First-principles data

Crystal & Symmetry & System & Functional & Result \\
\hline
Sc$_2$GaS & Cmcm & temperature: 300, grain: 1 & Boltzmann equation in r2SCAN+rVV10 & ⟨Γ/ω⟩ (phonon BTE, r2SCAN, 300 K) 0.78 %; proportion of κ$_L$ due to wave-like phonon tunnelling at 300 K (Boltzmann equation, r2SCAN) 1.30 % \\
NaAgIn$_2$Se$_4$ & R3m & - & Boltzmann equation in r2SCAN+rVV10 & ⟨Γ/ω⟩ (phonon BTE, r2SCAN, 300 K) 12.48 % \\
ordered KGa$_{0.5}$Al$_{0.5}$O$_2$ & Pbca & temperature: 300 & Boltzmann equation in r2SCAN & ⟨Γ/ω⟩ (phonon BTE, r2SCAN, 300 K) 5.96 %; proportion of κ$_L$ due to wave-like phonon tunnelling at 300 K (Boltzmann equation, r2SCAN) 54.36 % \\